Density, by material and method

ZrO2 (Fm-3m)
- calculated, DFT-LDA: 6.52 g/cm³
- expt.: 5.89 g/cm³ (cubic, single crystal, synthetic gem cubic zirconia)

SnSb2Te4 (R-3m)
- calculated, DFT (PBE): 6.11 g/cm³
- calculated, HSE06 hybrid DFT: 6.26 g/cm³
- calculated, r2SCAN meta-GGA: 6.15 g/cm³
- calculated, HSE06+D3: 6.81 g/cm³
- calculated, rev-vdW-DF2: 6.343 g/cm³
- expt.: 6.493 g/cm³ (trigonal, calculated from lattice parameters)

NaCl-type BaPo
- calculated, r2SCAN meta-GGA: 6.16 g/cm³
- calculated, DFT (PBEsol): 6.49 g/cm³
- calculated, r2SCAN+rVV10: 6.3 g/cm³
- calculated, HSE06 hybrid DFT: 6.19 g/cm³
- calculated, HSEsol: 6.43 g/cm³
- expt.: 6.3 g/cm³ (halite type)

Hf5Si3 (P63/mcm)
- calculated, r2SCAN meta-GGA: 11.06 g/cm³
- calculated, DFT-LDA: 11.51 g/cm³
- calculated, r2SCAN+rVV10: 11.15 g/cm³
- calculated, DFT (PBEsol): 11.24 g/cm³
- calculated, DFT (PBE): 10.92 g/cm³
- expt.: 10.83 g/cm³ (Mn5Si3 type)

Rh5B4 (P63/mmc)
- calculated, DFT (PBEsol): 9.696 g/cm³
- calculated, DFT (PBE): 9.42 g/cm³
- calculated, r2SCAN meta-GGA: 9.57 g/cm³
- expt.: 9.6 g/cm³ (hexagonal, theoretical density)

Bi2Ge5Te8 (P-3m1)
- calculated, r2SCAN+rVV10: 6.86 g/cm³
- expt.: 6.936 g/cm³ (trigonal, calculated from X-ray cell)

braunite Mn7SiO12
- calculated, r2SCAN+U: 4.77 g/cm³
- calculated, r2SCAN meta-GGA: 4.82 g/cm³
- expt.: 4.8 g/cm³ (braunite)
- expt.: 4.77 g/cm³ (braunite, single crystal, measured density)
- expt.: 4.76 g/cm³ (braunite)

PuBr3-type NdBr3
- calculated, r2SCAN+rVV10: 5.34 g/cm³
- calculated, rev-vdW-DF2: 5.402 g/cm³
- calculated, rVV10: 5.291 g/cm³
- expt.: 5.3 g/cm³ (orthorhombic, 298 K)

CaMgSi2O6 (C2/c)
- calculated, r2SCAN meta-GGA: 2.88 g/cm³
- expt.: 3.277 g/cm³ (diopside, single crystal, 298 K, X-ray density)

AuPb3 (I-42m)
- calculated, r2SCAN+rVV10: 12.66 g/cm³
- calculated, r2SCAN meta-GGA: 12.36 g/cm³
- calculated, DFT (PBEsol): 12.81 g/cm³
- expt.: 12.8 g/cm³ (tetragonal)

Sr3Ga2N4 (Pnna)
- calculated, r2SCAN+rVV10: 5.3 g/cm³
- calculated, HSE06 hybrid DFT: 5.25 g/cm³
- calculated, r2SCAN meta-GGA: 5.24 g/cm³
- expt.: 5.204 g/cm³ (orthorhombic, X-ray density)

Hf4Al3 (P6/mmm)
- calculated, DFT (PBE): 9.77 g/cm³
- calculated, r2SCAN+rVV10: 9.97 g/cm³
- calculated, DFT (PBEsol): 10.1 g/cm³
- calculated, r2SCAN meta-GGA: 9.9 g/cm³
- expt.: 9.844 g/cm³ (X-ray)

tetragonal spinel Mn3O4
- calculated, r2SCAN meta-GGA: 4.88 g/cm³
- calculated, r2SCANh: 4.88 g/cm³
- calculated, HSE06 hybrid DFT: 4.83 g/cm³
- calculated, r2SCAN+U+rVV10: 4.85 g/cm³
- calculated, DFT (PBE): 4.8 g/cm³
- expt.: 4.84 g/cm³ (hausmannite (alpha))
- expt.: 4.8 g/cm³ (hausmannite)
- expt.: 4856 kg/m³, or 4.856 g/cm³ (tetragonal, 293 K)
- expt.: 4863 kg/m³, or 4.863 g/cm³ (hausmannite, distorted spinel type)

LiHF2 (R-3m)
- calculated, HSE06 hybrid DFT: 2.24 g/cm³
- calculated, r2SCAN meta-GGA: 2.3 g/cm³
- calculated, DFT (PBE): 2.15 g/cm³
- calculated, DFT (PBEsol): 2.269 g/cm³
- calculated, vdW-DF-cx: 2.19 g/cm³
- expt.: 2.22 g/cm³

LiInP2O7 (P21)
- calculated, r2SCAN meta-GGA: 3.53 g/cm³
- calculated, HSE06 hybrid DFT: 3.48 g/cm³
- expt.: 3.58 g/cm³ (monoclinic, calculated from lattice parameters)

P2O5 (Fdd2)
- calculated, DFT (PBEsol): 2.588 g/cm³
- calculated, HSE06 hybrid DFT: 2.56 g/cm³
- calculated, DFT (PBE): 2.45 g/cm³
- calculated, r2SCAN+rVV10: 2.74 g/cm³
- calculated, r2SCAN meta-GGA: 2.66 g/cm³
- expt.: 2.72 g/cm³ (O-form, orthorhombic)
- expt.: 2.7 g/cm³ (orthorhombic)
- expt.: 2.737 g/cm³ (R (orthorhombic), 300 K, pycnometry)
- expt.: 2900 kg/m³, or 2.9 g/cm³ (three-dimensional framework form)